Simulation summary

crystal; space group; method; result
Ba2Bi2NiTe2O12; R-3; DFT (r2SCAN); "cell volume V (hexagonal axes, Z = 3) 773.3 Å³; volume per atom 13.57 Å³"
AgPt; No. 129; WC; cell volume V (4 atoms) 63.37 Å³
In4AlP4Bi; Cm; DFT (PBE); cell volume V (Z = 2) 549.1 Å³
YZrSn4; No. 216; DFT-LDA; "cell volume V 583.5 Å³; number of formula units Z 4; volume per atom 24.31 Å³"
ordered ZnS0.625Te0.375; No. 156; PET-MAD-S 1.6 (machine-learned potential); "cell volume V 364.6 Å³; number of atoms in the cell 16"
NaCu2U2S6; No. 2; DFT (r2SCAN); "cell volume V 253.0 Å³; number of formula units Z 1; volume per atom 23.00 Å³"
Fe2CoRh8; C2/m; DFT (r2SCAN); cell volume V (Z = 2) 293.7 Å³
ZrHf2O6; No. 21; MACE-MPA-0 (machine-learned potential); "cell volume V (Z = 2) 458.6 Å³; volume per atom 25.48 Å³"
Tl2GeClBr3; No. 71; BEEF-vdW; cell volume V (Z = 2) 507.8 Å³
In8N3As4P; No. 156; DFT (r2SCAN); "cell volume V (16 atoms) 367.2 Å³; volume per atom 22.95 Å³"
Sn4Se5S3; Cm; DFT (PBE); "cell volume V 642.5 Å³; number of atoms in the cell 24"
Ni5Al2O8; Immm; r2SCAN+U; cell volume V (30 atoms) 278.7 Å³
ScInN2; No. 123; DFT (r2SCAN); "cell volume V 48.48 Å³; number of formula units Z 1"
CaF2-type cobalt disilicide; -; vdW-DF; "cell volume V 161.9 Å³; number of atoms in the cell 12"
dinickel silicide; No. 62; vdW-DF-cx; "cell volume V 128.8 Å³; number of atoms in the cell 12; volume per atom 10.73 Å³"
Cs2MnI6; No. 225; r2SCAN+U+rVV10; "cell volume V 1452 Å³; number of formula units Z 4; volume per atom 40.33 Å³"
CdHg5Se6; C2; DFT (PBE); cell volume V (Z = 2) 686.0 Å³
Pd2Ge; No. 194; DFT (PBE); "cell volume V 91.95 Å³; number of atoms in the cell 6; volume per atom 15.33 Å³"
ZnTiPt2; Fm-3m; DFT (r2SCAN); "cell volume V 239.3 Å³; number of atoms in the cell 16"
L12 CrPt3; No. 221; SCAN; "cell volume V (Z = 1) 57.64 Å³; volume per atom 14.41 Å³"
SrMnAl6; No. 123; DFT-LDA; cell volume V (8 atoms) 150.4 Å³
Pb2BiTaO6; No. 25; rVV10; cell volume V (10 atoms) 173.2 Å³
Cs2SiF6; Fm-3m; DFT (PBEsol); cell volume V (Z = 4) 687.6 Å³
Sc4As3Se; Cmmm; DFT (r2SCAN); "cell volume V 327.2 Å³; number of formula units Z 2"